First-principles data

With PET-OMat-S (machine-learned potential), we obtain for orthorhombic Hf<sub>2</sub>V<sub>2</sub>C<sub>3</sub>N (space group Pmmm) an arithmetic mean of the Voigt and Reuss shear moduli of 184.8 GPa, an aggregate Young's modulus Y (VRH) of 443.3 GPa, a VRH Poisson's ratio of 0.199, a longitudinal sound speed in the polycrystalline material of 7.117 km s⁻¹, a S-wave velocity of the polycrystalline material of 4.361 km s⁻¹ and a θ<sub>D</sub>^el of 647.0 K. With PET-OMat-S (machine-learned potential), we obtain for tetragonal Ca-Au-Zn-Ga compound CaAuZn<sub>2</sub>Ga (space group I4mm) (on the lattice of SrAuZn2Ga) an arithmetic mean of the Voigt and Reuss shear moduli of 15.19 GPa, an aggregate Young's modulus Y (VRH) of 41.25 GPa, a c<sub>11</sub> of 73.14 GPa, a c<sub>12</sub> of 25.30 GPa, a c<sub>13</sub> of 41.88 GPa and a c<sub>33</sub> of 77.51 GPa. Calculations on tetragonal Zr-Cr-Ir compound ZrCrIr<sub>6</sub> (space group P4/mmm) with GGA-PBEsol yield an arithmetic mean of the Voigt and Reuss shear moduli of 193.5 GPa, an aggregate Young's modulus Y (VRH) of 482.8 GPa, a c<sub>11</sub> of 578.9 GPa, a c<sub>12</sub> of 137.2 GPa, a c<sub>13</sub> of 233.3 GPa and a c<sub>33</sub> of 505.4 GPa. Calculations on Ga3As2Sb (space group P3m1) with r²SCAN yield an arithmetic mean of the Voigt and Reuss shear moduli of 40.21 GPa, an aggregate Young's modulus Y (VRH) of 99.52 GPa, a c<sub>11</sub> of 121.1 GPa, a c<sub>12</sub> of 38.11 GPa, a c<sub>13</sub> of 28.43 GPa and a c<sub>33</sub> of 136.8 GPa. Calculations on BaZnSe2 (space group P42/m) with PET-OMat-S (machine-learned potential) yield an arithmetic mean of the Voigt and Reuss shear moduli of 11.21 GPa, an aggregate Young's modulus Y (VRH) of 28.98 GPa, a c<sub>11</sub> of 36.88 GPa, a c<sub>12</sub> of 11.39 GPa, a c<sub>13</sub> of 17.65 GPa and a c<sub>33</sub> of 45.50 GPa. With PET-OMat-S (machine-learned potential), we obtain for PbCdSnS3 (space group P3m1) an arithmetic mean of the Voigt and Reuss shear moduli of 20.33 GPa, an aggregate Young's modulus Y (VRH) of 54.53 GPa, a c<sub>11</sub> of 80.54 GPa, a c<sub>12</sub> of 45.23 GPa, a c<sub>13</sub> of 45.05 GPa and a c<sub>33</sub> of 83.81 GPa. With LDA, we obtain for tetragonal NaAgGa<sub>2</sub>Se<sub>4</sub> (sodium silver gallium selenide) (space group I-4) an arithmetic mean of the Voigt and Reuss shear moduli of 10.64 GPa, an aggregate Young's modulus Y (VRH) of 29.86 GPa, a maximum zone-centre vibrational frequency of the computational cell of 261.0 1/cm, a VRH Poisson's ratio of 0.404, a longitudinal sound speed in the polycrystalline material of 3.656 km s⁻¹ and a S-wave velocity of the polycrystalline material of 1.470 km s⁻¹. Calculations on V3Cr2Al2 (space group R-3m) with MACE-MPA-0 (machine-learned potential) yield an arithmetic mean of the Voigt and Reuss shear moduli of 69.98 GPa, an aggregate Young's modulus Y (VRH) of 181.4 GPa, a c<sub>11</sub> of 243.8 GPa, a c<sub>12</sub> of 100.8 GPa, a c<sub>13</sub> of 97.78 GPa and a c<sub>33</sub> of 256.0 GPa. With MACE-MPA-0 (machine-learned potential), we obtain for orthorhombic PbCu<sub>2</sub>O<sub>3</sub> (lead copper oxide) (space group Cmmm) an arithmetic mean of the Voigt and Reuss shear moduli of 26.92 GPa, an aggregate Young's modulus Y (VRH) of 72.75 GPa, a VRH Poisson's ratio of 0.351, a longitudinal sound speed in the polycrystalline material of 3.976 km s⁻¹, a S-wave velocity of the polycrystalline material of 1.905 km s⁻¹ and a θ<sub>D</sub>^el of 263.0 K. With PET-OMat-S (machine-learned potential), we obtain for hexagonal Mg<sub>3</sub>Y<sub>3</sub>AuSi<sub>2</sub> (magnesium yttrium gold silicide) (space group P-62m) an arithmetic mean of the Voigt and Reuss shear moduli of 49.39 GPa, an aggregate Young's modulus Y (VRH) of 121.2 GPa, a c<sub>11</sub> of 132.9 GPa, a c<sub>12</sub> of 30.39 GPa, a c<sub>13</sub> of 55.48 GPa and a c<sub>33</sub> of 116.3 GPa. With Stillinger-Weber (force field), we obtain for trigonal Cd<sub>2</sub>HgSeTe<sub>2</sub> (space group P3m1) an arithmetic mean of the Voigt and Reuss shear moduli of 20.05 GPa, an aggregate Young's modulus Y (VRH) of 52.45 GPa, a c<sub>11</sub> of 74.80 GPa, a c<sub>12</sub> of 32.55 GPa, a c<sub>13</sub> of 29.57 GPa and a c<sub>33</sub> of 77.36 GPa. Calculations on monoclinic Cs<sub>2</sub>AcLaS<sub>4</sub> (cesium actinium lanthanum sulfide) (space group P2/m) with GGA-PBEsol yield an arithmetic mean of the Voigt and Reuss shear moduli of 20.65 GPa, an aggregate Young's modulus Y (VRH) of 52.62 GPa, a VRH Poisson's ratio of 0.274, a longitudinal sound speed in the polycrystalline material of 3.705 km s⁻¹, a S-wave velocity of the polycrystalline material of 2.068 km s⁻¹ and a θ<sub>D</sub>^el of 214.4 K. With PET-OMAD-S (machine-learned potential), we obtain for orthorhombic Cu<sub>4</sub>Ge<sub>2</sub>Se<sub>3</sub>S<sub>3</sub> (space group Pmm2) (1 + 1 superlattice) an arithmetic mean of the Voigt and Reuss shear moduli of 26.68 GPa, an aggregate Young's modulus Y (VRH) of 71.50 GPa, a VRH Poisson's ratio of 0.340, a longitudinal sound speed in the polycrystalline material of 4.597 km s⁻¹, a S-wave velocity of the polycrystalline material of 2.264 km s⁻¹ and a θ<sub>D</sub>^el of 281.3 K. Calculations on cubic Hf-Au-In compound HfAuIn (space group F-43m) with PET-MAD-S 1.6 (machine-learned potential) yield an arithmetic mean of the Voigt and Reuss shear moduli of 40.68 GPa, an aggregate Young's modulus Y (VRH) of 109.4 GPa, a c<sub>11</sub> of 156.9 GPa, a c<sub>12</sub> of 98.11 GPa, a c<sub>44</sub> of 50.53 GPa and a VRH Poisson's ratio of 0.345. With LDA, we obtain for rhombohedral NaCdF<sub>3</sub> (sodium cadmium fluoride) (space group R3c) (on the lattice of NaHgF3) (remark: doubtful: it relaxed to a cell whose proportions differ from the given one's by over 8%) an arithmetic mean of the Voigt and Reuss shear moduli of 19.25 GPa, an aggregate Young's modulus Y (VRH) of 52.19 GPa, a c<sub>11</sub> of 113.5 GPa, a c<sub>12</sub> of 60.51 GPa and a c<sub>13</sub> of 44.87 GPa. Calculations on Cd3Zn3S2Se4 (space group P3m1) with r²SCAN yield an arithmetic mean of the Voigt and Reuss shear moduli of 21.03 GPa, an aggregate Young's modulus Y (VRH) of 56.56 GPa, a c<sub>11</sub> of 88.39 GPa, a c<sub>12</sub> of 46.92 GPa and a c<sub>13</sub> of 40.46 GPa.